1. Sc7Ni2Te2 (No. 44): r²SCAN unit cell volume (Z = 2) 474.1 Å³
2. layered lithium cobaltate (No. 166): revPBE+D3 unit cell volume (hexagonal axes, 12 atoms) 94.80 Å³
3. Pb7Ni8GeI8O48 (No. 1): HSE unit cell volume (Z = 1) 980.6 Å³
4. K2Ti(BO3)2 (R-3m): HSE unit cell volume (hexagonal axes) 395.0 Å³, number of formula units Z 3